Simulation summary

the study of doping limits (r²SCAN, against HSE06's band edges) predicts that LaN4PZn2 in P3_121 has an E_pin(p-type) − E_VBM of 0.64 eV and an n-type doping limit below the CBM of 0.87 eV. the study of doping limits (r²SCAN, against HSE06's band edges) predicts that Na2S6Sc2Sn in C2/m has an E_pin(p-type) − E_VBM of 1.15 eV, an n-type doping limit below the CBM of 0.42 eV and a lower of the n-type and p-type doping limits of 0.42 eV.